Formula; Space group; Case; experiment; Method; Result
2H-MoS2; P63/mmc, hexagonal; -; standard entropy = 62.6 J/(mol K) (molybdenite, C7, 298.15 K); r2SCAN+rVV10; "vibrational entropy (50 K) 3.0 J/(mol K); vibrational entropy (100 K) 12.9 J/(mol K); vibrational entropy (200 K) 39.0 J/(mol K); vibrational entropy (298 K) 61.8 J/(mol K); vibrational entropy (600 K) 109.2 J/(mol K); vibrational entropy (1000 K) 146.4 J/(mol K)"
NbMoIr3Co3; Amm2, orthorhombic; -; -; PBEsol+DMFT; electronic heat capacity coefficient γ 26.104 mJ/(mol K²)
TeO3; R-3c; at 2 GPa; TeO3 (R-3c) at ambient pressure: standard entropy = 63.48 J/(mol K) (298 K); PET-OMAD-S (machine-learned potential); entropy at 298.15 K 70.12 J/(mol K)
Sc3Co2Ga; P4/mmm, tetragonal; uniaxially strained by -2.4% along [001]; -; PBEsol+DMFT; electronic heat capacity coefficient γ 17.658 mJ/(mol K²)
La6RuGa2; P-62m, hexagonal; -; -; r2SCAN meta-GGA; "energy above hull 37 meV/atom; cohesive energy 4.36 eV/atom; states at Fermi level 0.93 per eV per atom; unenhanced Sommerfeld coefficient 19.80 mJ/(mol K²); density 6.80 g/cm³"
ScAg3; Pmmn, orthorhombic; -; -; r2SCAN meta-GGA; "energy above hull 18 meV/atom; cohesive energy 3.37 eV/atom; states at Fermi level 0.45 per eV per atom; unenhanced Sommerfeld coefficient 4.24 mJ/(mol K²); density 8.46 g/cm³"
Sr2CoRuFe2Si4; C222, orthorhombic; -; -; PBEsol+DMFT; electronic heat capacity coefficient γ 25.00 mJ/(mol K²)
Ag3Sn:Zn (1 Zn_Sn per 6 Sn sites); -; -; -; r2SCAN meta-GGA; "volume change on forming from the elements -4.54 %; heat of formation -0.00803 eV/atom; energy above competing phases 0.0057 eV/atom"